Computed values

Hf2ZrNi [P4/mmm] was studied in DFT-r2SCAN, where its absorption cross section per particle volume (C_abs/V) for a small sphere immersed in water, 400 to 700 nm equals 17 μm²/μm³ and its absorption cross section per particle volume (C_abs/V) for a small sphere immersed in water, 700 to 1350 nm equals 3.9 μm²/μm³.
Sr₂AuZn₄Sn₃ [P4̄m2] was studied in DFT-r2SCAN, where its absorption cross section per particle volume (C_abs/V) for a small sphere immersed in water, 400 to 700 nm equals 13 μm²/μm³ and its absorption cross section per particle volume (C_abs/V) for a small sphere immersed in water, 700 to 1350 nm equals 7.4 μm²/μm³.
LaZn₂AlGe [P4/nmm] was studied in DFT-r2SCAN, where its absorption cross section per particle volume (C_abs/V) for a small sphere immersed in water, 400 to 700 nm equals 12 μm²/μm³ and its absorption cross section per particle volume (C_abs/V) for a small sphere immersed in water, 700 to 1350 nm equals 4.5 μm²/μm³.
Ti3PdAl4 [P4/mmm] was studied in DFT-r2SCAN, where its absorption cross section per particle volume (C_abs/V) for a small sphere immersed in water, 400 to 700 nm equals 17 μm²/μm³ and its absorption cross section per particle volume (C_abs/V) for a small sphere immersed in water, 700 to 1350 nm equals 5.7 μm²/μm³.
Within DFT-r2SCAN, ScMg₆Ag [P6̄m2] is found to have an absorption cross section per particle volume (C_abs/V) for a small sphere immersed in water, 400 to 700 nm of 16 μm²/μm³ and an absorption cross section per particle volume (C_abs/V) for a small sphere immersed in water, 700 to 1350 nm of 3.2 μm²/μm³.
Within DFT-r2SCAN, Zr₆AuIn [P4/mmm] is found to have an absorption cross section per particle volume (C_abs/V) for a small sphere immersed in water, 400 to 700 nm of 18 μm²/μm³ and an absorption cross section per particle volume (C_abs/V) for a small sphere immersed in water, 700 to 1350 nm of 3.9 μm²/μm³.
Within DFT-r2SCAN, Er₂Ni₂Ga [Immm] is found to have an absorption cross section per particle volume (C_abs/V) for a small sphere immersed in water, 400 to 700 nm of 18 μm²/μm³ and an absorption cross section per particle volume (C_abs/V) for a small sphere immersed in water, 700 to 1350 nm of 5.5 μm²/μm³.
Ca2Au8Sn [C2/m] was studied in DFT-r2SCAN, where its absorption cross section per particle volume (C_abs/V) for a small sphere immersed in water, 400 to 700 nm equals 21 μm²/μm³ and its absorption cross section per particle volume (C_abs/V) for a small sphere immersed in water, 700 to 1350 nm equals 4.0 μm²/μm³.
Within DFT-r2SCAN, Ba₂Au₅Si₂ [P4/mmm] is found to have an absorption cross section per particle volume (C_abs/V) for a small sphere immersed in water, 400 to 700 nm of 21 μm²/μm³ and an absorption cross section per particle volume (C_abs/V) for a small sphere immersed in water, 700 to 1350 nm of 6.6 μm²/μm³.
Within DFT-r2SCAN, Nb₇B₆C₃ [Cmmm] is found to have an absorption cross section per particle volume (C_abs/V) for a small sphere immersed in water, 400 to 700 nm of 10 μm²/μm³ and an absorption cross section per particle volume (C_abs/V) for a small sphere immersed in water, 700 to 1350 nm of 4.0 μm²/μm³.
Within DFT-r2SCAN, NbW₂Ir₃ [P4/mmm] is found to have an absorption cross section per particle volume (C_abs/V) for a small sphere immersed in water, 400 to 700 nm of 8.7 μm²/μm³ and an absorption cross section per particle volume (C_abs/V) for a small sphere immersed in water, 700 to 1350 nm of 5.3 μm²/μm³.
Within DFT-r2SCAN, YPd₅Ga₂ [I4/mmm] is found to have an absorption cross section per particle volume (C_abs/V) for a small sphere immersed in water, 400 to 700 nm of 13 μm²/μm³ and an absorption cross section per particle volume (C_abs/V) for a small sphere immersed in water, 700 to 1350 nm of 5.6 μm²/μm³.
Within DFT-r2SCAN, LaMg₁₀Ag₂ [Fmmm] is found to have an absorption cross section per particle volume (C_abs/V) for a small sphere immersed in water, 400 to 700 nm of 14 μm²/μm³ and an absorption cross section per particle volume (C_abs/V) for a small sphere immersed in water, 700 to 1350 nm of 3.3 μm²/μm³.
CoPd2Al8 [C2/m] was studied in DFT-r2SCAN, where its absorption cross section per particle volume (C_abs/V) for a small sphere immersed in water, 400 to 700 nm equals 12 μm²/μm³ and its absorption cross section per particle volume (C_abs/V) for a small sphere immersed in water, 700 to 1350 nm equals 4.8 μm²/μm³.
AgAu2GaTe4 [I-42m] was studied in r2SCAN+rVV10, where its absorption cross section per particle volume (C_abs/V) for a small sphere immersed in water, 400 to 700 nm equals 13 μm²/μm³ and its absorption cross section per particle volume (C_abs/V) for a small sphere immersed in water, 700 to 1350 nm equals 22 μm²/μm³.
Within DFT-r2SCAN, Mg₅Zn₃ [C2/m] is found to have an absorption cross section per particle volume (C_abs/V) for a small sphere immersed in water, 400 to 700 nm of 5.1 μm²/μm³ and an absorption cross section per particle volume (C_abs/V) for a small sphere immersed in water, 700 to 1350 nm of 1.2 μm²/μm³.